[MS-PBEl] CuF6La (space group R-3m) (remark: other calculations of this phase find no net moment): total spin moment = 2.0 μB/formula unit
[PBE+U] MgMnC2O6 (space group R-3) (remark: other calculations of this phase find no net moment): magnetic moment per formula unit = 5.0 μB
[r2SCAN+U+rVV10] Br8Cs3HMo2 (space group Cm): magnetic moment = 0.00 μB per formula unit
[DFT-PBE] MgPrZn2 (space group Fm-3m) (remark: 4f moments left out): magnetic moment per formula unit = 0.00 μB
[DFT-HSE06] Co5GePb (space group P4/mmm) (remark: doubtful: the cell isn't fully relaxed; another spin order may be lower): magnetic moment = 9.70 μB/formula unit
[DFT-r2SCAN] BC3Li (space group Cmmm): magnetic moment = 0.00 μB/formula unit
[DFT-r2SCAN] double perovskite Ba2InO6Ta: net moment per formula unit = 0.00 μB
[DFT-r2SCAN] MnO5Se (space group C2/c) (remark: other calculations of this phase find no net moment): magnetic moment per formula unit = 3.00 μB
[r2SCAN+rVV10] LiPo4Te3 (space group P3121): magnetic moment = 0.00 μB per formula unit
[DFT-HSE06] Sr3BiN (space group Pm-3m): total magnetic moment = 0.00 μB/formula unit
[DFT-r2SCAN] Y4Pt4O13 (space group Imm2): net moment per formula unit = 0.00 μB
[DFT-r2SCAN] F4KMnRb (space group P4/mmm): total spin moment = 0.00 μB per formula unit
[vdW-DF-cx] Mg2N4TaV (space group P2/m) (remark: another spin order may be lower): total magnetic moment = 1.41 μB per formula unit
[DFT-r2SCAN] N4Sr4Zr (space group P-1): magnetic moment = 0.00 μB per formula unit
[v2-sregTM] Co5Ir2Ni3 (space group P3m1) (remark: another spin order may be lower): magnetic moment = 11.54 μB/formula unit
[DFT-r2SCAN] As4GeSr2 (space group I-42d): magnetic moment per formula unit = 0.00 μB
[r2SCAN+rVV10] CdMg6Ni3Sb3Te6Zn2 (space group P3m1): magnetic moment = 0.00 μB per formula unit
[DFT-r2SCAN] AgCu5Ta2Ti2 (space group P4mm) (remark: another spin order may be lower): total spin moment per formula unit = 0.93 μB
[DFT-r2SCAN] BaCu9Mg2 (space group R-3m): total spin moment = 0.00 μB/formula unit
[DFT-r2SCAN] AuTbY2Zn2 (space group P-3m1) (remark: another spin order may be lower): net moment = 6.29 μB/formula unit
[r2SCAN+rVV10] AgBiTe2 (space group P-3m1): magnetic moment per formula unit = 0.00 μB
[DFT-r2SCAN] CdLiS2Tl (space group R3m): magnetic moment = 0.00 μB per formula unit
[DFT-r2SCAN] AlPt2Zn (space group Fm-3m): net moment = 0.00 μB/formula unit
[r2SCAN+U] CrK3O4 (space group Fmm2): total magnetic moment per formula unit = 0.00 μB